Simulation summary

We ran r2SCAN meta-GGA on Ag₂PF₆ (C2/c, #15) and found that its 4d orbital population per Ag atom (occupied states) is 9.9, its normalized first moment of the occupied Ag 4d projected density of states about E_F is -3.21 eV, its 3p orbital population per P atom (occupied states) is 0.8, its normalized first moment of the occupied P 3p projected density of states about E_F is -8.95 eV, its 2p orbital population per F atom (occupied states) is 5.5 and its normalized first moment of the occupied F 2p projected density of states about E_F is -5.81 eV.
We ran r2SCAN meta-GGA on Au₄BiSb (F4̄3m, #216) and found that its 5s orbital population per Sb atom (occupied states) is 2.0, its normalized first moment of the occupied Sb 5s projected density of states about E_F is -8.86 eV, its 5p orbital population per Sb atom (occupied states) is 3.2 and its normalized first moment of the occupied Sb 5p projected density of states about E_F is -3.27 eV.
We ran r²SCAN+U on MoP₄O₁₂ (C2/c, #15) and found that its 4d orbital population per Mo atom (occupied states) is 3.7, its VBM-referenced center of mass of the occupied Mo 4d partial DOS is -3.65 eV, its 3p orbital population per P atom (occupied states) is 1.1, its VBM-referenced center of mass of the occupied P 3p partial DOS is -6.58 eV, its 2p orbital population per O atom (occupied states) is 5.0 and its VBM-referenced center of mass of the occupied O 2p partial DOS is -3.88 eV.
We ran r²SCAN+U on Ba3Fe10SnO20 (C2/m) and found that its 5p orbital population per Ba atom (occupied states) is 5.9, its VBM-referenced center of mass of the occupied Ba 5p partial DOS is -10.85 eV, its 3d orbital population per Fe atom (occupied states) is 5.7, its VBM-referenced center of mass of the occupied Fe 3d partial DOS is -4.97 eV, its 5s orbital population per Sn atom (occupied states) is 0.6 and its VBM-referenced center of mass of the occupied Sn 5s partial DOS is -6.28 eV.
We ran r²SCAN+rVV10 on C₃H₉Al₃NO₁₄P₃ (Cc, #9) and found that its 2p orbital population per C atom (occupied states) is 2.8, its VBM-referenced center of mass of the occupied C 2p partial DOS is -4.59 eV, its 3p orbital population per P atom (occupied states) is 1.1, its VBM-referenced center of mass of the occupied P 3p partial DOS is -5.81 eV, its 2p orbital population per O atom (occupied states) is 5.1 and its VBM-referenced center of mass of the occupied O 2p partial DOS is -3.46 eV.
We ran r2SCAN meta-GGA on Y2HfPt4Ga3 (P-4m2) and found that its 4s orbital population per Ga atom (occupied states) is 1.2, its normalized first moment of the occupied Ga 4s projected density of states about E_F is -7.29 eV, its 4p orbital population per Ga atom (occupied states) is 2.4 and its normalized first moment of the occupied Ga 4p projected density of states about E_F is -3.47 eV.
When Zr₂VAgN (P4/mmm, #123) is calculated with r2SCAN meta-GGA, the 2p orbital population per N atom (occupied states) is 4.1 and the normalized first moment of the occupied N 2p projected density of states about E_F is -5.21 eV.
We ran r²SCAN+rVV10 on C₆H₂Br₂Cl₃NO (P2₁/c, #14) and found that its 2p orbital population per C atom (occupied states) is 2.4, its VBM-referenced center of mass of the occupied C 2p partial DOS is -5.39 eV, its 1s orbital population per H atom (occupied states) is 0.6, its VBM-referenced center of mass of the occupied H 1s partial DOS is -7.43 eV, its 2p orbital population per O atom (occupied states) is 4.6 and its VBM-referenced center of mass of the occupied O 2p partial DOS is -3.94 eV.
When SrCo₂GeAs (I4mm, #107) is calculated with r2SCAN meta-GGA, the 4s orbital population per As atom (occupied states) is 1.7, the normalized first moment of the occupied As 4s projected density of states about E_F is -11.90 eV, the 4p orbital population per As atom (occupied states) is 4.0 and the normalized first moment of the occupied As 4p projected density of states about E_F is -4.10 eV.
When Ba₂CaAu₂ (P4/mbm, #127) is calculated with r2SCAN meta-GGA, the 5p orbital population per Ba atom (occupied states) is 6.0, the normalized first moment of the occupied Ba 5p projected density of states about E_F is -14.24 eV, the 5d orbital population per Au atom (occupied states) is 9.9 and the normalized first moment of the occupied Au 5d projected density of states about E_F is -4.68 eV.
When La2Mn2Co15 (R-3m) is calculated with r2SCAN meta-GGA, the 3d orbital population per Co atom (occupied states) is 7.8 and the normalized first moment of the occupied Co 3d projected density of states about E_F is -2.68 eV.
We ran r2SCAN meta-GGA on CePdGeH (P4/nmm, #129) and found that its 4s orbital population per Ge atom (occupied states) is 1.4, its normalized first moment of the occupied Ge 4s projected density of states about E_F is -8.76 eV, its 4p orbital population per Ge atom (occupied states) is 2.8, its normalized first moment of the occupied Ge 4p projected density of states about E_F is -2.76 eV, its 1s orbital population per H atom (occupied states) is 1.1 and its normalized first moment of the occupied H 1s projected density of states about E_F is -4.35 eV.